Simulation summary

At the Boltzmann equation in r²SCAN+rVV10 level, AgCuZnSnTe4 in I-4 (remark: without scattering by electrons) shows a ratio of the best direction's lattice thermal conductivity to the worst's at 300 K by the Boltzmann equation in r2SCAN of 1.20, a lattice thermal conductivity in its worst direction at 300 K by the Boltzmann equation in r2SCAN of 2.94 W/(m K) and a mean lattice thermal conductivity at 300 K by the Boltzmann equation in r2SCAN of 3.33 W/(m K).
According to Boltzmann equation in r²SCAN+rVV10, Y4Te7 in P-42m (remark: without scattering by electrons; metallic, and in good metals electrons carry most of the heat; the lattice part leaves out scattering by electrons, so may be too high) has a ratio of the best direction's lattice thermal conductivity to the worst's at 300 K by the Boltzmann equation in r2SCAN of 1.25, a lattice thermal conductivity in its worst direction at 300 K by the Boltzmann equation in r2SCAN of 2.57 W/(m K) and a mean lattice thermal conductivity in r2SCAN with dispersion forces at 300 K of 2.99 W/(m K).